Calculated properties

formula  symmetry  case  functional  remark  result  experiment
w-AlN  -  Ge_{Al}-Sc_{Al} complex  r2SCAN  -  lowest obtained energy ΔE_min at 4.37 Å defect spacing and charge +1, measured from the closest-pair configuration 0.00 eV  -
Li2ZnIn2Se4S  #8  -  r2SCAN0  -  calculated band gap 3.35 eV  -
Ni5Zn2Sb  I4/mmm  -  r2SCAN  -  worst-axis resistivity scaling figure of merit ρ_0 × λ 11.8 ×10⁻¹⁶ Ω m²  -
Li6Si2O7  #113  -  r2SCAN  -  dE_g/dP 44.8 meV/GPa; calculated ∂E_g/∂(ln V) -3.85 eV; calculated logarithmic volume derivative of the minimum direct bandgap -3.77 eV; modulus of hydrostatic compression 86.1 GPa  -
Cs2KNiF6  I4/mmm  -  r2SCAN+U  -  net magnetization 0.066 T  -
MgCdSe2  #160  Se_{i} defect, in the growth that favours it most  r2SCAN+rVV10 with HSE06 band edges  -  defect formation energy with E_F halfway between the VBM and CBM 1.46 eV  -
Ca2ZnN2  #139  at 300 K  r2SCAN  -  Λ_median of heat-carrying phonons 29 nm; thermal-conductivity-weighted median phonon group velocity 3.3 km s⁻¹; κ-weighted median phonon relaxation time 8.1 ps  -
Sr2PtGe2  #12  -  r2SCAN  -  plasma energy ħω_p 3.14 eV; √⟨v_F²⟩ 4.61 ×10⁵ m/s; resistivity–mean free path product (ρλ) 25.1 ×10⁻¹⁶ Ω m²; minimum plasma energy ħω_p 1.84 eV; ħω_p (max) 4.24 eV; resistivity scaling figure of merit ρλ for the best axis 14.3 ×10⁻¹⁶ Ω m²  -
PdAl2  Fm-3m  -  r2SCAN  -  ⟨q_Bader⟩(Pd) -3.37 e; ⟨q_Bader⟩(Al) 1.69 e  -
alpha-AgSbS2  #15  -  r2SCAN+rVV10  -  net spin moment 0.00 Bohr magnetons per atom  -
Nb2Pd9In  #123  -  r2SCAN  -  rigidity modulus 74.1 GPa; Young's modulus 197 GPa; lateral contraction ratio ν 0.33; mass per unit volume 11.2 g/cm^3; modulus of hydrostatic compression 189 GPa; Ranganathan–Ostoja-Starzewski anisotropy index 0.28  -
BaMgBiH  P3m1  -  HSE06  -  cell parameter a 4.823 Å; c 5.303 Å; mass per unit volume 5.776 g/cm^3; average nearest-neighbor distance 2.367 Å; minimum nearest-neighbour distance 1.904 Å  -
Zn3WN4  Pmn21  interstitial N  DD-RSH-CAM  further charges may be stable  acceptor level (−/0) above E_v 3.01 eV; acceptor level (−/0) below E_c 1.20 eV; transition level (3−/−) above E_v 4.19 eV; transition level (3−/−) below E_c 0.02 eV  -
NaCaBr2Cl  #63  -  HSE06  -  calculated band gap 5.55 eV  -
SrBiO2F  #11  -  r2SCAN  -  hull distance 43 meV per atom; energy of cohesion 4.66 eV per atom; mass per unit volume 6.10 g/cm^3; formation energy E_f calculated with spin–orbit coupling (SOC) -2.451 eV per atom  -
Cs2UI4Cl2  #12  -  r2SCAN+U  -  m*_DOS (electrons) 9.1 m_0; N_C (300 K) 6.9e+20 cm^-3; energy separation to the next conduction band of the same spin 0.00 eV; E_CBM(opposite spin) − E_CBM 0.96 eV; valence-band hole effective mass 2.0 m_0; hole DOS mass m_dh 1.2 m_0  -
TlPaS3  #148  -  r2SCAN+rVV10  -  Tl-site V_zz 1.81 ×10²¹ V/m²; thallium electric field gradient (EFG) asymmetry parameter 0.00; Pa-site V_zz -3.79 ×10²¹ V/m²; protactinium electric field gradient (EFG) asymmetry parameter 0.00; S-site V_zz -1.45 ×10²¹ V/m²; sulfur electric field gradient (EFG) asymmetry parameter 0.99  -
K4VBr6  R-3c  -  r2SCAN+U+rVV10  -  hull distance 0.0 meV per atom; mass per unit volume 3.31 g/cm^3  -
CsHoCdTe3  Cmcm  Mg on Ho's site, in the growth that favours it most  r2SCAN+rVV10 with HSE06 band edges  further charges may be stable  ΔE_f(q = +1) with the Fermi energy at the VBM 0.91 eV; ΔE_f(q = 0) with the Fermi energy at the VBM 0.67 eV; ΔE_f(q = -1) with the Fermi energy at the VBM 1.05 eV  -
Na6FeBr6Cl2  Fm-3m  -  r2SCAN+U+rVV10 shifted to the HSE06 gap  -  photon energy hν at the 10 per micron onset of direct absorption 5.20 eV; α_dir(589 nm) 0.00 per μm; theoretical maximum power conversion efficiency of a 0.5 μm thick solar cell from direct absorption 0.0 %  -
C14H14N4S4  #15  -  r2SCAN+rVV10  -  shortest C–H distance 1.08 Å; shortest C–N distance 1.30 Å; distance between nearest carbon atoms 1.39 Å; shortest C–S distance 1.73 Å  -
Zr4HfMoN6  C2/m  -  PBEsol+DMFT  -  largest lasting magnetic moment of any d shell in the paramagnetic regime 0.246 Bohr magnetons; highest instantaneous on-site magnetic moment of the d electrons 1.734 Bohr magnetons; m*/m_band 1.108  -
Cu4Zn4Ga  #139  -  r2SCAN  -  Re ε_r at 633 nm wavelength -18; dielectric loss factor ε″ at 633 nm wavelength 17  -
Ga2Se3  #36  -  LDA  -  heat of formation -0.50 eV per atom  Ga2Se3 (phase not stated): formation enthalpy = -405.85 kJ/mol, or -0.84127 eV/atom (298 K)
RbTbSe2  #166  -  r2SCAN+rVV10  -  root-mean-square displacement of Rb along one axis at 0 K 0.051 Å; root-mean-square displacement of Tb along one axis at 0 K 0.036 Å; root-mean-square displacement of Se along one axis at 0 K 0.043 Å  -
Sm3Sb5O12  #217  -  r2SCAN  -  electronic part of the relative permittivity (ε_el) 4.58; ε_0 − ε_∞ 14.3; index of refraction 2.14; birefringence Δn 0.000; normal-incidence reflectivity from ε_∞ 0.132; electronic polarizability volume 42.5 Å³ per formula unit  -
Ca2PdSi  #11  -  r2SCAN  -  wavelength at the reflectance minimum 390 nm; reflectance at the dip 36 %  -
Nb3Mo7  #12  -  r2SCAN  -  PDOS(E_F) of niobium 4d orbitals per eV per atom of Nb 0.32; PDOS(E_F) of molybdenum 4d orbitals per eV per atom of Mo 0.42  -
MnPd9Sn2  #123  -  r2SCAN  -  net magnetization 0.30 T; spin polarisation P(E_F) -8 %  -
PdTeO3  C2/m  -  r2SCAN with spin–orbit coupling  -  hole-band spin splitting 0.00 meV; valence-band spin-splitting strength α_v 0.00 eV Å; conduction-band spin splitting Δ_c 0.00 meV; k-linear conduction-band spin-splitting coefficient 0.00 eV Å  -
Tl2AgBr3Cl  #38  -  r2SCAN+rVV10  -  V/N 32.7 Å³ per atom  -
CuSiO3·H2O  R-3  -  vdW-DF2  -  polycrystalline shear modulus G 36.0 GPa; polycrystalline Young's modulus E 94.7 GPa; isotropic Poisson ratio ν 0.314; C11 133 GPa; C12 63.2 GPa; C13 56.1 GPa  -